Computed values

DFT (r2SCAN) run on Mn2NiZn (P4mm, #99) finished: average Bader volume per Mn atom = 12.6 Å³, average Bader volume per Ni atom = 13.5 Å³, average Bader volume per Zn atom = 13.3 Å³
DFT (r2SCAN) run on F11YbZr2 (Ibam, #72) finished: net spin moment = 0.07 μB/atom
DFT (r2SCAN) run on C3Hf2Sc2 (C2/m, #12) finished: second-order elastic constant C46 = -1.8 GPa
DFT (r2SCAN) run on B2CoFeSc (I-4m2, #119) finished: absolute value of eQV_zz/h at the boron nucleus = 0.191 MHz, highest NQR transition frequency for B = 0.109 MHz
r2SCAN+SOC run on Ti5Rh4Pt (P4/mmm), (101) surface, 11.4 Å film finished: mean density of states in a window of roughly ±0.2 eV centred on EF = 0.923 states/eV per atom
DFT (r2SCAN) run on AlPt2Sr (R-3m, #166) finished: shear modulus μ = 55.0 GPa, modulus of elasticity = 143 GPa, Poisson's coefficient ν = 0.30, density ρ = 11 g/cm3, incompressibility K = 120 GPa, universal anisotropy index A^U = 0.20
DFT (r2SCAN) run on Ta3NiB3 (Cmcm) finished: Ta 5d PDOS at EF (states/eV/Ta atom) = 0.63, Ni 3d PDOS at EF (states/eV/Ni atom) = 0.88, B 2p PDOS at EF (states/eV/B atom) = 0.12
DFT (r2SCAN) run on IrNi2Y2 (C2/c, #15) finished: Y 4d PDOS at EF (states/eV/Y atom) = 0.57, Ni 3d PDOS at EF (states/eV/Ni atom) = 0.48, Ir 5d PDOS at EF (states/eV/Ir atom) = 0.48
r2SCAN+rVV10 run on P-6m2 MoP(10-11) on P63/m Si3N4(10-10) (remark: this method failed a lab check: work of separation) finished: work of separation = 2.38 J m-2
DFT (r2SCAN) run on NbCr2B4 (Immm) finished: reflectance at 450 nm = 46 %, reflectance at 550 nm = 53 %, reflectance at 633 nm = 54 %, reflectance at 650 nm = 55 %
DFT (r2SCAN) run on InW4Se8 (F-43m) finished: net spin moment = 0.08 μB/atom
r2SCAN+rVV10 run on SnTe (Pnma) finished: effective mass of electrons in the layer plane = 1.2 m₀, electron DOS effective mass = 0.68 m₀, effective density of states at the conduction band edge at 300 K = 1.4e+19 per cm³, gap to the next-higher conduction band = 1.36 eV, hole effective mass mp* = 0.25 m₀, hole effective mass parallel to the layers = 0.18 m₀ [experiment: SnTe (Fm-3m): hole mass 0.094 m_e (3.6e+20 carriers per cm³, cyclotron mass, <100> pockets, p-type, Shubnikov-de Haas)]
DFT (PBEsol) run on Ca5MgS6 (C2/m, #12) finished: lowest optical phonon frequency at Γ (imaginary shown as negative) = 146.9 cm^-1
rVV10 run on Pt2S6Ta (C2/m, #12) finished: a-axis length = 11.56 angstrom, lattice parameter b = 3.569 angstrom, length of lattice vector c = 9.976 angstrom, density ρ = 6.820 g/cm3, mean nearest-neighbor separation = 2.442 angstrom, lattice angle β of the conventional cell = 115.4 degrees
DFT (r2SCAN) run on Ge2Hf2Ni (C2/m, #12) finished: density of states at the Fermi level = 0.52 per eV per atom
r2SCAN with HSE06 band edges run on Ba2LaNbO6 (C2/m, #12), Cr substitutional on Nb (Cr_{Nb}) finished: PL FWHM (300 K, electron capture, initial charge 0) = 0.62 eV
SevenNet-0 (machine-learned potential) run on LaRhZn (P-62m, #189) (remark: without LO-TO splitting) finished: highest Γ-point phonon frequency = 161 cm^-1
r2SCAN shifted to the HSE06 gap + spin-orbit coupling run on AtBrCd (P21/m, #11) finished: theoretical energy difference ΔE (absorption onset minus band gap) = 0.25 eV, direct absorption edge (α = 10 μm⁻¹) = 2.94 eV, absorption coefficient at 589 nm from direct transitions = 2.0 per μm, ideal PCE at 0.5 μm absorber thickness (direct transitions only) = 19.1 %
DFT (r2SCAN) run on CePt5 (P6/mmm, #191) finished: density ρ = 16.7 g/cm3
r2SCAN+rVV10 with HSE06 band edges run on C4H6AgN3 (I-42d, #122), vacant N site (Va_{N}), 8d site (0.02, 0.25, 0.12), in equilibrium with the host's decomposition products finished: defect formation energy of the +1 charge state for EF at the valence band edge = 3.11 eV, defect formation energy of the 0 charge state for EF at the valence band edge = 4.17 eV, defect formation energy of the -1 charge state for EF at the valence band edge = 6.99 eV
DFT (r2SCAN) run on MgNi2Zn2 (P4/mbm, #127) finished: width of the hyperbolic region = 0.00 eV, mean imaginary part of the interband dielectric function from 800 to 2500 nm = 33
hybrid DFT (HSE06) run on greenockite (cadmium monosulfide), P substitutional on S (P_{S}) finished: PL FWHM (300 K, electron capture, initial charge 0) = 0.36 eV
r2SCAN+rVV10 run on AgK3Np2Se6 (C2/m, #12) finished: largest sphere-integrated spin magnetic moment = 3.06 μB
hybrid DFT (HSE06) run on ILi2O6Tl (R3, #146) finished: theoretical E_gap = 2.41 eV